First-principles data

HfIr2In (I4/mmm)
functional: GGA-PBEsol
volume of the unit cell: 132.8 Å³
number of atoms in the cell: 8

Re2S2SeTe (P3m1)
functional: PBE+D3(BJ)
volume of the unit cell: 115.5 Å³
number of formula units Z: 1